Simulation summary

YZr5Zn6 (Immm) | DFT-r2SCAN | reflectance at a wavelength of 450 nm 52 % | reflectance at a wavelength of 550 nm 54 % | reflectance at a wavelength of 633 nm 55 % | reflectance at a wavelength of 650 nm 55 %
Y2HfRh2 (P4/mbm) | DFT-r2SCAN | average QTAIM charge of Y 1.56 e | average QTAIM charge of Hf 0.76 e | average QTAIM charge of Rh -1.95 e
CsCuFe2Cl8 (C2/m) | r²SCAN+U+rVV10 | energy above the convex hull 87 meV per atom | D_calc 2.95 g/cm^3
Ru2AlP (P4/mmm) | DFT-r2SCAN | interband imaginary permittivity ε″ at 3 eV 23 | interband imaginary permittivity ε″ at 5 eV 7.9
SrAu2P4 (Fddd), at 300 K | DFT-r2SCAN | median speed of heat-carrying phonons along the highest-κ direction 1.5 km s⁻¹ | median relaxation time of heat-carrying phonons along the highest-κ direction 4.1 ps
PbSnPoSe (R3m) | r²SCAN+rVV10 | effective mass of electrons in the (001) plane 0.15 m_0 | electron mass parallel to the c-axis 0.11 m_0
Mn3Cr3O8 (C2/m), evaluated at temperature T = 300 K | r²SCAN+U | phonon frequency below which 50% of the heat is carried 80 1/cm | phonon frequency below which 90% of the heat is carried 224 1/cm
PdSeO4 (C2/c), F on O's site, site 8f at 0.18 0.08 0.78 | r²SCAN with HSE06 band edges (remark: further charges may be stable) | (0/-) charge transition level above the VBM 1.53 eV | (0/-) charge transition level below the CBM 1.78 eV
C10H18CaCl2F2N2O4 (P2_1) | r²SCAN+rVV10 shifted to the HSE06 gap | index of refraction at 589 nm for light polarized 30° from the c-axis 1.54 | real part of the refractive index for E ∥ b at 589 nm 1.59 | n (λ = 589 nm, E at 38° to a) 1.60
YSc2PtGa3Ge2 (Amm2) | DFT-r2SCAN | total DOS at the Fermi energy calculated with SOC 0.44 per eV per atom
IrIn2BiO8 (Cmmm), biaxial ε_∥ = -1.6%, (001) plane | DFT-r2SCAN | cell length a 6.638 Å | b 6.816 Å | c 6.630 Å | D_calc 8.401 g/cm^3 | mean distance to the closest neighbouring atom 2.006 Å | minimum distance from In to its nearest neighbors 2.122 Å
PdIrGe (P4/nmm) | HSE12s+SOC | density of electronic states g(E) within roughly 0.2 eV on either side of the Fermi level 0.480 states/eV per atom
pyrochlore Pr2Sn2O7 | r²SCAN, averaged at 300 K, over all directions | average hole effective mass 2.01 m_0
Ge3Si (P-4m2) | DFT-HSE06 | E_f 0.01 eV/atom
KZnP, (11-20)-oriented film, ca. 10 Å thick, in the ordered crystal's own setting, outermost K sites occupied by Cs | DFT-PBEsol | calculated electronic band gap 1.16 eV
PbUO4 (Pbcm), electron transport | HSE06 + spin-orbit coupling | thermoelectric power (TEP) at 300 K with doping of 1e+18 per cubic centimetre -679 uV/K | thermoelectric power (TEP) at 300 K with doping of 1e+19 per cubic centimetre -481 uV/K | thermoelectric power (TEP) at 300 K with doping of 1e+20 per cubic centimetre -287 uV/K | thermoelectric power (TEP) at 300 K with doping of 1e+21 per cubic centimetre -110 uV/K
InAlSb2 (C222) | DFT-r2SCAN | E_f 0.02 eV/atom
C9H7I2Mo (P-1) | r²SCAN+rVV10 | closest C–H contact distance 1.08 Å | NN C–C separation 1.37 Å | closest Mo–C contact distance 2.18 Å | closest Mo–I contact distance 2.82 Å
WSiP3 (R-3m) | rev-vdW-DF2 | net magnetic moment μ 0.00 μ_B/atom
Sr2Mg3ZnP4 (P-3m1) | HSE06, on LAK's cells | HSE06 hydrostatic gap deformation potential ∂E_g/∂ln V 0.47 eV | HSE06 gap pressure coefficient ∂E_g/∂p -7.5 meV per GPa
AgZn2Al2 (R-3m) | DFT-r2SCAN | electric field gradient (EFG) V_zz at silver nuclei 3.22 ×10²¹ V/m² | asymmetry parameter η of the Ag EFG tensor 0.00 | electric field gradient (EFG) V_zz at zinc nuclei -2.51 ×10²¹ V/m² | asymmetry parameter η of the Zn EFG tensor 0.00 | absolute value of eQV_zz/h at the zinc nucleus 7.42 MHz | highest-frequency Zn NQR line 2.23 MHz
SrCaGa4O8 (Imm2) | DFT-r2SCAN | electron DOS mass m_de 0.37 m_0 | CB effective density of states at 300 K 5.6e+18 cm^-3 | energy separation between the two lowest conduction bands 3.08 eV | hole effective mass m_p* 22 m_0 | density-of-states mass m_d* for holes 22 m_0 | effective density of states in the valence band at 300 K 2.6e+21 cm^-3
Ca4Pd4As3 (C2/c) | DFT-r2SCAN | E_f -1.01 eV/atom
Ru3P2 (P-3m1) | DFT-r2SCAN | maximum ρλ over the transport axes 13.3 ×10⁻¹⁶ Ω m²
TaMo2Cr (P4mm) | DFT-r2SCAN | electric field gradient (EFG) V_zz at tantalum nuclei 3.15 ×10²¹ V/m² | asymmetry parameter η of the Ta EFG tensor 0.00 | absolute value of eQV_zz/h at the tantalum nucleus 241 MHz | highest-frequency Ta NQR line 51.7 MHz | electric field gradient (EFG) V_zz at chromium nuclei -1.08 ×10²¹ V/m² | asymmetry parameter η of the Cr EFG tensor 0.00
K2U(BO3)2 (R-3m) | DFT-HSE06 | magnitude of the largest U magnetic moment within atomic spheres 1.68 μB
FeOCl-type TiNBr, small electron polaron | r²SCAN+rVV10 (remark: no self-trapped carrier was found) | self-trapping energy E_ST 0.00 eV
NaHF2 (R-3m), evaluated at temperature T = 300 K | DFT-r2SCAN | third- to second-order force ratio F_3/F_2 in percent at classical thermal displacements 26
ZrTiTe6 (P-1) | r²SCAN+D3(BJ) | density of electronic states g(E) within roughly 0.4 eV on either side of the Fermi level 0.305 states/eV per atom
TmCr4Al8 (I4/mmm) | DFT-r2SCAN | compression modulus 99 GPa
Ti3NbFe2 (P4/mmm), (110) surface, 4.1 Å film | MACE-MPA-0 (machine-learned potential) | E_surf 2.01 J/m^2
Li4OsTcO6 (C2) | DFT-r2SCAN | largest local spin moment inside an integration sphere 1.18 μB